DFT results

When HfWN2 (P-6m2) is calculated with PBE, the unit-cell volume (4 atoms) is 44.45 Å³ and the volume per atom is 11.11 Å³. We ran r2SCANh on orthorhombic NaCa23Sn4O32 (Cmmm) and found that its unit-cell volume (120 atoms) is 1720 Å³. We ran r2SCAN on TlBa3IrO6 (R-3c) and found that its unit-cell volume (hexagonal axes) is 1083 Å³, its number of formula units Z is 6 and its volume per atom is 16.41 Å³. When cubic CsO4Cl (F-43m) is calculated with MACE-MPA-0 (machine-learned potential), the unit cell volume is 531.5 Å³ and the number of formula units Z is 4. We ran r2SCAN on MoZn3 (Pm-3m) and found that its unit-cell volume is 55.96 Å³ and its number of atoms in the cell is 4. We ran r2SCAN on hexagonal ordered W0.5Mo0.5Se2 (P-6m2) and found that its cell volume is 130.4 Å³ and its number of atoms in the cell is 6. When monoclinic Cd3SeTe2 (Cm) is calculated with PBEsol, the cell volume V is 385.4 Å³ and the number of formula units Z is 2. When C12H12Br2MnN4O2 (C2/c) is calculated with r2SCAN+rVV10, the conventional cell volume (132 atoms) is 1444 Å³. We ran mBEEF on tetragonal LiAgWO4 (I-4) and found that its unit cell volume (Z = 2) is 227.0 Å³ and its volume per atom is 16.22 Å³. When ordered Hf0.5Zr0.5O2 (Pmmn) is calculated with SevenNet-l3i5 (machine-learned potential), the conventional cell volume (12 atoms) is 138.1 Å³. We ran PBEsol on cubic Sr2RuH6 (Fm-3m) and found that its unit cell volume (Z = 4) is 425.3 Å³. When trigonal Al4P2AsSb (P3m1) is calculated with PBEsol, the unit cell volume is 184.1 Å³ and the number of formula units Z is 1. We ran PBE on hexagonal Na6NBi (P-6m2) and found that its conventional cell volume (8 atoms) is 201.0 Å³. When hexagonal ScAl2B6 (P6/mmm) is calculated with PET-OMat-S (machine-learned potential), the unit cell volume is 80.45 Å³ and the number of atoms in the cell is 9. We ran SevenNet-0 (machine-learned potential) on V4CN3 (Cmmm) (remark: doubtful: it relaxed to a cell whose proportions differ from the given one's by over 8%) and found that its unit cell volume is 143.5 Å³, its number of atoms in the cell is 16 and its volume per atom is 8.968 Å³. When Sr2ZrSnO6 (I4/m) is calculated with r2SCAN, the volume of the conventional unit cell is 271.8 Å³ and the number of atoms in the cell is 20. When cubic CdO (F-43m) is calculated with PBEsol, the conventional cell volume is 130.6 Å³ and the number of atoms in the cell is 8. We ran PBE on rhombohedral TaSiGe2 (R3m) and found that its cell volume V (hexagonal axes) is 281.3 Å³, its number of formula units Z is 3 and its volume per atom is 23.44 Å³. We ran rev-vdW-DF2 on tetragonal BaPdGeSi2 (I4mm) and found that its unit cell volume is 210.8 Å³ and its number of formula units Z is 2. When monoclinic CdZn2SeTe2 (Cm) is calculated with MACE-MPA-0 (machine-learned potential), the unit cell volume is 356.8 Å³ and the number of atoms in the cell is 12. We ran PET-MAD-S 1.6 (machine-learned potential) on orthorhombic BaAg2Pd (Cmcm) and found that its volume of the unit cell (16 atoms) is 396.2 Å³. We ran PET-OMat-S (machine-learned potential) on rhombohedral NbSi3CGe3 (R3m) and found that its volume of the conventional unit cell (hexagonal axes, 24 atoms) is 448.0 Å³. When monoclinic MoCr5 (C2/m) is calculated with HSE06, the volume of the conventional unit cell (12 atoms) is 142.9 Å³. We ran PET-OMAD-S (machine-learned potential) on orthorhombic YGe2 (Fddd) and found that its unit cell volume is 505.6 Å³, its number of atoms in the cell is 24 and its volume per atom is 21.07 Å³. We ran PET-OMAD-S (machine-learned potential) on rhombohedral ordered GeS0.75Se0.25 (R-3m) and found that its volume of the conventional unit cell (hexagonal axes, 24 atoms) is 471.0 Å³. When tetragonal CsLi3S2 (P-4m2) is calculated with HSE06, the cell volume is 141.3 Å³ and the number of formula units Z is 1. When tetragonal La2TiN2S2 (I4/mmm) is calculated with PBEsol, the volume of the conventional unit cell (Z = 2) is 238.0 Å³. We ran HSE06 on IrRhPt4Al6 (I4/mmm) and found that its unit cell volume is 338.7 Å³, its number of formula units Z is 2 and its volume per atom is 14.11 Å³. When L10 TiGa is calculated with PW91, the cell volume (Z = 1) is 31.64 Å³. When PdNi2AgSn2 (Cmmm) is calculated with HSE06, the unit cell volume is 214.6 Å³ and the number of formula units Z is 2. We ran r2SCAN+rVV10 on La2SiN2S2 (P-1) and found that its volume of the unit cell is 520.2 Å³, its number of atoms in the cell is 28 and its volume per atom is 18.58 Å³. We ran r2SCAN on monoclinic La3RuIn (P2_1/m) and found that its volume of the unit cell is 303.3 Å³ and its number of formula units Z is 2.